Li2HfF6 (P-31m) was studied in r2SCAN, where its Frohlich parameter (hole) equals 11 and its Frohlich parameter (electron) equals 11.
Within r2SCAN, HfS2 (R-3m, rhombohedral) is found to have a Frohlich parameter (hole) of 1.8 and a Frohlich parameter (electron) of 1.4.